According to r2SCAN+rVV10, a PtSSe/PtTeSe van der Waals heterostructure has a binding energy E_b of 15.29 meV/Å², an interfacial distance of 3.385 angstrom and an interfacial dipole of -0.119 eV. At the r2SCAN+rVV10 level, a copper tungsten sulfide/gallium(II) sulfide van der Waals heterostructure shows a binding energy E_b of 12.12 meV/Å², an interfacial distance of 3.313 angstrom and an interfacial dipole of 0.067 eV. At the r2SCAN+rVV10 level, Bi2Te3 on InSe shows a binding energy E_b of 12.47 meV/Å² and an interfacial distance of 3.574 angstrom. At the r2SCAN+rVV10 level, a tin diselenide/hafnium nitride bromide van der Waals heterostructure shows a binding energy E_b of 12.96 meV/Å², an interfacial distance of 3.566 angstrom and an interfacial dipole of 0.054 eV. At the r2SCAN+rVV10 level, arsenene on PtO2 shows a binding energy E_b of 15.42 meV/Å² and an interfacial distance of 3.028 angstrom. At the r2SCAN+rVV10 level, a bismuth telluroiodide/Mo₀.₅W₀.₅Te₂ van der Waals heterostructure (remark: unreliable, as it has next to no gap) shows a binding energy E_b of 13.4 meV/Å², an interfacial distance of 3.79 angstrom and an interfacial dipole of 0.0220 eV. According to r2SCAN+rVV10, a bismuth selenide/platinum diselenide van der Waals heterostructure has a binding energy E_b of 14.33 meV/Å² and an interfacial distance of 3.322 angstrom.